Calculated properties

Within DFT (LDA), Y3Cu5 intermetallic in Cmcm, orthorhombic is found to have a unit-cell volume of 569.3 Å³, a number of formula units Z of 4 and a volume per atom of 17.79 Å³.

Ag3AuIn5Sn3 intermetallic in Cm, monoclinic was studied in DFT-PBEsol, where its unit cell volume (24 atoms) equals 573.7 Å³ and its volume per atom equals 23.90 Å³.

Within rev-vdW-DF2, HfPtSn in F-43m is found to have a unit-cell volume of 255.5 Å³ and a number of atoms in the cell of 12.

Within SevenNet-0+D3(BJ) (machine-learned potential), Al2Sn3SiO11 in P1, triclinic is found to have a volume of the unit cell of 251.8 Å³ and a number of atoms in the cell of 17.

platinum aluminum silicide (Pt4AlSi) in P31m, trigonal was studied in DFT-r2SCAN, where its unit cell volume (18 atoms) equals 266.8 Å³.

Within SCAN, potassium niobium selenide (KNbSe3) in Pm-3m, cubic is found to have a unit cell volume of 131.7 Å³ and a number of formula units Z of 1.

Within rMS-RPBEl, Ir3Au intermetallic in I4/mmm, tetragonal is found to have a volume of the conventional unit cell (8 atoms) of 117.2 Å³.

Within DFT-r2SCAN, Cu2ZnSiSe2S2 in C2, monoclinic is found to have a cell volume V (Z = 2) of 310.9 Å³.